Calculated properties

TiTaO4 [No. 109] / Boltzmann equation in r2SCAN+U / share of the lattice thermal conductivity that is tunnelling between modes at 300 K by the Boltzmann equation in r2SCAN+U 5.40 % / mean width of the phonons, as a share of their frequency, at 300 K by the Boltzmann equation in r2SCAN+U 1.91 %
Rb3LuSc2Po6 [C2/m] / GGA-PBEsol (remark: doubtful: it relaxed to a cell whose proportions differ from the given one's by over 8%) / bulk modulus 28 GPa
Hf2Zr2C [No. 164] / HSEsol / lowest optical phonon at the zone centre (negative if imaginary) 58.10 cm⁻¹
Ba2Pd [No. 136] / r²SCAN / energy of formation -0.45 eV/atom
IrBiTe [No. 29] / GGA-PBEsol / lowest optical phonon at the zone centre (negative if imaginary) 72.95 cm⁻¹ / mean lattice thermal conductivity at 300 K 11.90 W/(m K) / mean lattice thermal conductivity at 300 K with a single isotope of each element 12.02 W/(m K)
Sb2Te3 [No. 12], H interstitial (H_{i}) / r2SCAN+rVV10 with HSE06 band edges (remark: further charges may be stable) / transition level above valence band (+1/-1) 0.42 eV / transition level below conduction band (+1/-1) 0.10 eV
Ti2Pt2In [P42/mnm] / r²SCAN / volume 17.1 Å³/atom
amorphous ZrO2-La2O3 (molar ratio 96.4:3.6) / r2SCAN+rVV10 (remark: a learned potential made the glass; this method failed its lab check; its conductivities tend to be low) / Allen-Feldman thermal conductivity (100 K) 0.486 W/(m K) / Allen-Feldman thermal conductivity (150 K) 0.697 W/(m K) / Allen-Feldman thermal conductivity (200 K) 0.846 W/(m K) / Allen-Feldman thermal conductivity (250 K) 0.949 W/(m K) / Allen-Feldman thermal conductivity (400 K) 1.11 W/(m K) / Allen-Feldman thermal conductivity (500 K) 1.15 W/(m K)